InSe [C2/m]
functional: r2SCAN+rVV10
field gradient Vzz (In): -14.8 ×10²¹ V/m²
field gradient's asymmetry (In): 0.59
quadrupole coupling size (In): 277 MHz
highest NQR line (In): 44.8 MHz
field gradient Vzz (Se): -6.94 ×10²¹ V/m²
field gradient's asymmetry (Se): 0.09

1T-ZrS2 [P-3m1], self-trapped electron
functional: r2SCAN+rVV10
remark: no self-trapped carrier was found
trapping energy: 0.00 eV

LiBiPd2O4 [#129], hole carriers
functional: r2SCAN + SOC
remark: The undoped crystal's own electrons and holes change the coefficient by 10 μV/K or more up to 10¹⁸ per cm³ at 600 K and up to 10¹⁹ at 900 K, and the second set's often at heavier doping and lower temperature too. Those values, of which some even have their sign reversed, hang on the gap, and on giving electrons and holes the same relaxation time. r2SCAN usually makes a gap too narrow. HSE06 gives these bands a gap of 1.66 eV
Seebeck coefficient at 600 K (doping 1e+18 per cm³): 487 μV/K
Seebeck coefficient at 600 K (doping 1e+19 per cm³): 376 μV/K
Seebeck coefficient at 600 K (doping 1e+20 per cm³): 191 μV/K
Seebeck coefficient at 600 K (doping 1e+21 per cm³): 72 μV/K

Fe2Cr3O12 [#14]
functional: CHGNet 0.3.0 (machine-learned potential)
remark: not the ground state
volume: 15.7 Å³/atom